Computed values

crystal & space group & method & bulk modulus B [GPa] & measured \\
\hline
orthorhombic La2NiP & Cmcm & r2SCAN+rVV10 & 58 & - \\
trigonal Ru5CuAl6 & P-3m1 & r²SCAN & 205 & - \\
tetragonal LaNiGeSi2 & I4mm & r²SCAN & 108 & - \\
hexagonal ZrNbRuC & P-6m2 & MACE-MPA-0 (machine-learned potential) & 198 & - \\
orthorhombic La2PtAuZn4 & Amm2 & r²SCAN & 84 & - \\
Zr3O2 & R-3c & r²SCAN & 189 & - \\
orthorhombic SrGaBi & Pnma & r2SCAN+rVV10 & 35 & - \\
orthorhombic Y3MgIr2PdZn2 & Amm2 & r²SCAN & 105 & - \\
cubic SrMg3Si2 & Pn-3m & PET-OMat-S (machine-learned potential) & 45 & - \\
tetragonal V4C & I4_1/amd & PET-OMat-S (machine-learned potential) & 218 & - \\
trigonal Ba3TeS2 & P-3m1 & r2SCAN+rVV10 & 41 & - \\
tetragonal GdMoO4 & I4_1/amd & MACE-MPA-0 (machine-learned potential) & 111 & - \\
tetragonal La2AsS & P4/mmm & PET-OMAD-S (machine-learned potential) & 73 & - \\
tetragonal CdZnTe2 & P-4m2 & r²SCAN & 45 & - \\
orthorhombic Mg2Zn3Se5 & Imm2 & SevenNet-0+D3(BJ) (machine-learned potential) & 57 & - \\
α-SbO2 & - & r²SCAN & 106 & bulk modulus 143 GPa (α) \\
orthorhombic Y3Zn8 & Immm & r²SCAN & 77 & - \\
hexagonal Hf4Ta2AlC5 & P-62m & r²SCAN & 226 & - \\
MgTi4Co5 & P4/mmm & r²SCAN & 130 & - \\
rhombohedral Cs4KLiFe2F12 & R-3m & r2SCAN+U & 35 & - \\
HfSbTe & C2/m & r²SCAN & 82 & - \\
orthorhombic HoNiGe3 & Cmmm & r²SCAN & 109 & - \\
orthorhombic C16H12N2O8Zn & Fdd2 & r2SCAN+rVV10 & 24 & - \\
MnN2S2 & P-1 & r2SCAN+rVV10 & 20 & - \\